{"formula": "tetragonal LiInTe2", "sg": "P-4m2", "xc": "r²SCAN+rVV10", "static εr": 9.4, "measured": "LiInTe2 (tetragonal, I-42d): static permittivity = 7.9"}
{"formula": "CaSnS2", "sg": "P21/m", "case": "electrons", "xc": "r²SCAN + SOC", "remark": "The undoped crystal's own electrons and holes change the coefficient by 10 μV/K or more up to 10¹⁸ per cm³ at 900 K, and the second set's often at heavier doping and lower temperature too. Those values hang on the gap, and on giving electrons and holes the same relaxation time. r2SCAN usually makes a gap too narrow. HSE06 gives these bands a gap of 0.81 eV", "absolute Seebeck coefficient S(T = 600 K) at doping level N = 1e+18 cm⁻³ [uV/K]": -414, "absolute Seebeck coefficient S(T = 600 K) at doping level N = 1e+19 cm⁻³ [uV/K]": -229, "absolute Seebeck coefficient S(T = 600 K) at doping level N = 1e+20 cm⁻³ [uV/K]": -91}
{"formula": "tetragonal Zr2Ru5ZnSi2", "sg": "P4/mbm", "xc": "r2SCAN meta-GGA", "remark": "elastically unstable", "elastic stiffness C11 [GPa]": 237, "elastic stiffness C12 [GPa]": 249, "elastic stiffness C13 [GPa]": 150, "elastic stiffness C33 [GPa]": 323, "elastic stiffness C44 [GPa]": 98.6, "elastic stiffness C66 [GPa]": 121}
{"formula": "tetragonal Y3ScAl4", "sg": "P4/mmm", "xc": "r2SCAN meta-GGA", "Im ε_inter at ħω = 3 eV": 15, "Im ε_inter at ħω = 5 eV": 4.4}